Computed values

Formula	Symmetry	Theory	Result	lab value
Ba3RuO5	P21/m	r²SCAN	mass density 6.47 g cm⁻³; energy above the lowest-energy combination of other phases 38 meV/atom; cohesive energy 5.32 eV per atom; electronic density of states at the Fermi level N(EF) 0.23 per eV per atom	-
Na2Si2O5	P21, #4	r²SCAN	mass density 2.58 g cm⁻³; energy above the lowest-energy combination of other phases -10 meV/atom; cohesive energy 5.58 eV per atom	Na2Si2O5 (phase not stated): density = 2.496 g/cm³